First-principles data

According to hybrid DFT (HSE06), bismuth on the lanthanum site in a-LaAlO3 (remark: this method missed its lab check; a learned potential made the glass; only 3 of 6 sites gave a value; often inside a band) has a standard deviation over sites of the vertical level above valence band (charge 0 to -1) of 0.05 eV. At the hybrid DFT (HSE06) level, a copper interstitial in a-Si4N2O5 (remark: this method missed its lab check in oxides; a learned potential made the glass; HSE06 spreads holes too much in silica) shows a standard deviation over sites of the vertical level above valence band (charge +2 to +1) of 0.41 eV, a standard deviation over sites of the vertical level above valence band (charge 0 to +1) of 1.17 eV, a standard deviation over sites of the vertical level above valence band (charge 0 to -1) of 0.99 eV and a standard deviation over sites of the vertical level above valence band (charge -1 to 0) of 0.59 eV. According to hybrid DFT (HSE06), O vacancy in amorphous ZnSnO3 (remark: this method missed its lab check; a learned potential made the glass) has a standard deviation over sites of the vertical level above valence band (charge +1 to +2) of 0.20 eV and a standard deviation over sites of the vertical level above valence band (charge 0 to +1) of 0.39 eV. According to hybrid DFT (HSE06), a copper interstitial in a-HfSiO4 (remark: this method missed its lab check; a learned potential made the glass; often inside a band) has a standard deviation over sites of the vertical level above valence band (charge +1 to +2) of 0.14 eV.